Simulation summary

formula; space group; case; method; remark; result
VPd7; I4/mmm; -; DFT (PBEsol); -; volume 14.3 Å³/atom
Na2HgNiF7; Imma; -; r2SCAN+U; -; magnetic moment 0.00 μB/atom
ScIrCoIn; F-43m; -; SevenNet-l3i5 (machine-learned potential); -; lowest optical phonon at the zone centre (negative if imaginary) 81.39 cm⁻¹
Mg3N2; Ia-3; Mg vacancy, in the growth that favours it most; r2SCAN with HSE06 band edges; -; formation energy with Fermi level in mid gap 4.41 eV
Sr3Ag2O5; Immm; -; DFT (r2SCAN); -; "permittivity at 633 nm (ε1) 2.2; permittivity at 633 nm (ε2) 1.4"
BaSr2Ga4; Immm; (011) surface, ending in half a plane of Ba over Sr; DFT (r2SCAN); -; surface energy 0.73 J/m2
C3H4AgN3; Pna21; -; r2SCAN+rVV10; -; "energy above hull 216 meV/atom; cohesive energy 4.53 eV/atom; density 2.94 g/cm³"
Tl2MgTe2; Ibam; -; r2SCAN shifted to the HSE06 gap with spin–orbit coupling; -; "refractive index at 589 nm (along a) 4.15; refractive index at 589 nm (along b) 4.32; refractive index at 589 nm (along c) 3.93"
Ag2Ti2O2(AsO4)(PO4); Pna21; (001) facet; r2SCAN+rVV10; -; surface energy 0.93 J/m2
amorphous HfAl2O5; -; interstitial Al, mean over sites; hybrid DFT (HSE06); "this method missed its lab check; a learned potential made the glass; only 2 of 6 sites gave a value"; "vertical level above valence band (charge +2 to +1) 5.32 eV; vertical level below conduction band (charge +2 to +1) 0.49 eV"
Ti12TaSn3; Pmmm; -; DFT (r2SCAN); -; "elastic constant (C11) 210 GPa; elastic constant (C12) 65.7 GPa; elastic constant (C13) 82.9 GPa; elastic constant (C22) 212 GPa; elastic constant (C23) 70.6 GPa; elastic constant (C33) 183 GPa"
ordered ZnSi0.25Ge0.75N2; P1; -; DFT (PBEsol); -; bulk modulus 187 GPa
SrUO3; Pnma; -; r2SCAN+U; -; "other spins edge below the valence band top 2.98 eV; other spins edge above the conduction band bottom 0.96 eV"
ScHf2Al2; P4/mbm; -; DFT (r2SCAN); -; "elastic constant (C11) 183 GPa; elastic constant (C12) 56.5 GPa; elastic constant (C13) 81.4 GPa; elastic constant (C33) 158 GPa; elastic constant (C44) 105 GPa; elastic constant (C66) 72.6 GPa"
CsAgRuBr3Cl3; P1; -; DFT (PBEsol); -; mean distance from Br to its nearest neighbour 2.468 Å
Rb2PdCd2Cl8; C2/m; -; mBEEF; -; formation energy -1.47 eV/atom
GaAlN2; Pmc21; holes; r2SCAN with spin–orbit coupling; -; "highest power factor over relaxation time (300 K) 16 ×10¹⁰ W/(m K² s); highest power factor over relaxation time (600 K) 43 ×10¹⁰ W/(m K² s); highest power factor over relaxation time (900 K) 67 ×10¹⁰ W/(m K² s)"
Cu7V6O19; P-1; -; r2SCAN+U; -; electron effective mass 17.00 m_e
Zr4Fe4Si7; I4/mmm; (100) facet, Si termination above 2 Zr and, on the other side, Zr2Si6 termination above Si; DFT (r2SCAN); -; "mean surface energy 2.13 J/m²; mean tensile surface stress averaged over directions 1.2 N/m"
LaMgZnNbN4; I-4; -; DFT (r2SCAN); -; "shear modulus 51 GPa; Young's modulus 134 GPa"
K2EuSiSe5; P21/c; -; r2SCAN+rVV10; -; magnetic moment 0.78 μB/atom
ordered Sr0.5Ca0.5SnTeS; P2/m; -; DFT (PBEsol); -; electron effective mass 0.24 m_e
MgPd(110)/silver gallium sulfide (110) interface; -; -; r2SCAN+rVV10 with HSE06 band edges; this method failed a lab check: a barrier's change between two metals on one substrate; "electron barrier 0.76 eV; hole barrier 1.51 eV"
Ra2LaSbO6; R-3; +0.75% uniaxial strain along [11-20]; DFT (r2SCAN); -; "lowest optical phonon at the zone centre (negative if imaginary) 27.36 cm⁻¹; mean electronic relative permittivity 4.063; long-wavelength refractive index (mean over directions) 2.016"
CaZn2Sb2; P-3m1; cobalt substitutional on zinc (CoZn); r2SCAN+rVV10 with HSE06 band edges; further charges may be stable; "unpaired electrons (charge 0) 3; unpaired electrons (charge -1) 2"
CsAcF4; P4/mmm; -; DFT (r2SCAN); -; "energy above hull 25 meV/atom; cohesive energy 5.29 eV/atom; density 5.71 g/cm³; formation energy with spin-orbit coupling -3.997 eV/atom"
Fe3Ir3Ga2B; Fmm2; -; r2SCAN+rVV10; -; "largest atomic moment 2.73 μB; magnetisation 0.87 T; size of the spin polarisation at Fermi level 47 %; lead of parallel spins over the best other order 16 meV per magnetic atom"
niobium(110) grown on ruthenium monosilicide (110); -; -; r2SCAN+rVV10; -; "shortest distance across 2.44 Å; interface dipole -0.56 eV"
InAl2AsPSb; C2; -; N12; -; formation energy -0.18 eV/atom
NiPt2Al4; R-3m; -; DFT (r2SCAN); -; bulk modulus 167 GPa
SrNi2In5; Immm; -; DFT (r2SCAN); -; states at the Fermi level 0.29 per eV per atom
La8InAl2; Immm; -; DFT (r2SCAN); -; "reflectance (450 nm) 64 %; reflectance (550 nm) 66 %; reflectance (633 nm) 66 %; reflectance (650 nm) 65 %"